Calculated properties

rhombohedral octalithium stannate (R-3, no. 148)
functional: r2SCAN meta-GGA
strongest infrared line wavenumber: 563 1/cm
integrated intensity of the strongest infrared absorption band: 2030 km/mol
total infrared absorption intensity: 7798 km/mol
highest longitudinal-optic (LO) polar mode frequency: 766 1/cm

Sr4Cu2O7 (P21/c), Y on Sr's site, site 4e at 0.29 0.22 0.21, in equilibrium with the phases into which the crystal would decompose
functional: r2SCAN with HSE06 band edges
remark: further charges may be stable
E_f(q = +1, EF = E_VBM): -0.96 eV

tetragonal ZnBeSi2As4 (I-4, no. 82), Vac_Be
functional: r2SCAN with HSE06 band edges
(0/-1) defect level above the top of the valence band: 0.22 eV
(0/-1) defect level below the bottom of the conduction band: 1.54 eV
(-1/-2) defect level above the top of the valence band: 0.52 eV
(-1/-2) defect level below the bottom of the conduction band: 1.25 eV

trigonal Mg2SrP2 (P-3m1, no. 164), at a temperature of 600 K
functional: r2SCAN meta-GGA
cubic force at classical thermal amplitudes (% of harmonic): 25
Γ_4ph as a percentage of Γ_total for heat-carrying phonons: 8
100 × κC/(κP + κC): 4

cubic ZnRu2Nb (Fm-3m, no. 225)
functional: r2SCAN meta-GGA
average net Bader charge per Nb atom: 1.30 e
average net Bader charge per Ru atom: -0.77 e
average net Bader charge per Zn atom: 0.24 e

ZnAl2TeSe3 (P1), electrons
functional: HSE06 + SOC
Seebeck coefficient at 900 K and a carrier concentration of 1e+18 cm⁻³: -519 μV/K
Seebeck coefficient at 900 K and a carrier concentration of 1e+19 cm⁻³: -328 μV/K
Seebeck coefficient at 900 K and a carrier concentration of 1e+20 cm⁻³: -180 μV/K

orthorhombic PdTi3C (Cmcm, no. 63)
functional: r2SCAN meta-GGA
volume per atom: 14.2 Å3/atom

triclinic C4H7N5O (P-1, no. 2)
functional: r2SCAN+rVV10
elastic tensor component C44: 12.4 GPa
elastic tensor component C55: 18.0 GPa
elastic tensor component C66: 18.9 GPa
elastic tensor component C14: 2.5 GPa
elastic tensor component C15: -10.6 GPa
elastic tensor component C16: -11.6 GPa

Rh5NiAl4 (P4/mmm)
functional: r2SCAN+rVV10
remark: doubtful: it includes the strain energy of another functional's geometry
formation energy per atom: -0.92 eV atom⁻¹

trigonal RuMg2SrH8 (P-3m1, no. 164)
functional: r2SCAN meta-GGA
net spin moment: 0.00 μ_B/atom

orthorhombic Ga3NiCa (Cmcm, no. 63)
functional: r2SCAN meta-GGA
shortest Ni–Ga bond length: 2.33 Å
shortest Ca–Ga bond length: 3.02 Å

tetragonal Cs2TeCl4Br2 (I4/mmm, no. 139)
functional: DFT (PBEsol)
volume per atom: 33.1 Å3/atom

double perovskite WCoBa2O6
functional: r2SCAN+U
absolute value of the nuclear quadrupole coupling constant of oxygen: 1.95 MHz
position of the highest-frequency peak in the oxygen NQR spectrum: 0.584 MHz

DyMg (Pm-3m), (100) surface, ending in Mg over Dy
functional: r2SCAN meta-GGA
work function φ: 3.52 eV

tetragonal ordered In0.5Al0.5P (I-42d, no. 122)
functional: r2SCAN meta-GGA
maximum Pockels coefficient r_max: 1.93 pm/V
maximum electro-optic figure of merit n³r: 47.1 pm/V
largest electro-optic n³r normalised to the permittivity along the field: 4.29 pm/V

Zr3N2 (R-3c)
functional: r2SCAN meta-GGA
volume per atom: 14.5 Å3/atom